Computed values

CrF5Ni (space group C2/c, no. 15) by PBEsol → volume of the conventional unit cell (28 atoms) 338.7 Å³
InNRh3 (space group Pm-3m, no. 221) by PBEsol → cell volume 67.10 Å³, number of formula units Z 1, volume per atom 13.42 Å³
Heusler AlRu2Ti (space group Fm-3m, no. 225) by HSE06 → unit cell volume 219.2 Å³, number of formula units Z 4, volume per atom 13.70 Å³
ordered TiI1.5Cl1.5 (space group P-62m, no. 189) by r2SCAN+U → unit cell volume (8 atoms) 290.2 Å³, volume per atom 36.28 Å³
LiGaGe (space group P63mc) by rSCAN → volume of the unit cell 103.3 Å³, number of formula units Z 2
cesium lead tribromide (space group Amm2, no. 38) by PBEsol → unit cell volume (20 atoms) 784.4 Å³
GaSiTe (space group R-3m, no. 166) by HSE06 → unit cell volume (hexagonal axes, 18 atoms) 511.9 Å³
C2NbSi (space group I4_1/amd, no. 141) by PET-OMat-S (machine-learned potential) → conventional cell volume 164.4 Å³, number of formula units Z 4
Sb2Se3Y4 (space group P-43m, no. 215) by LDA → unit-cell volume (Z = 1) 301.2 Å³
VNi2Si2 (space group I4/mmm) by HSEsol → unit cell volume 118.7 Å³, number of formula units Z 2
Rb2TlFeO4 (space group I-4) by r2SCAN+U → volume of the conventional unit cell 297.0 Å³, number of formula units Z 2
CClGd2 (space group R-3m, no. 166) by PBEsol → unit cell volume (hexagonal axes) 230.7 Å³, number of atoms in the cell 12